Simulation summary

La2IrAgZn4 (Amm2) by r2SCAN (remark: elastically unstable) -> density 8.69 g/cm³
trigonal NbMo2SiC4 (P3m1), ordered P3m1 structure with 10% unlike-atom pairs by r2SCAN -> density 5.977 g/cm³, mean distance to the nearest neighbour 1.976 Å, lattice constant a 3.215 Å